Simulation summary

Task: estimate the HSE06 result for a silicon vacancy defect in CaAl2SiO6 [Cc] (remark: further charges may be stable).
Answer: transition level above valence band (-3/-4) 3.87 eV and transition level below conduction band (-3/-4) 2.77 eV

Q: What does r2SCAN+U give for Mn3Fe2V(PO4)6 [P1]?
A: The nearest neighbours (P–O) is 1.49 Å, the nearest neighbours (Mn–O) is 1.85 Å, the nearest neighbours (V–O) is 1.85 Å and the nearest neighbours (Fe–O) is 2.02 Å.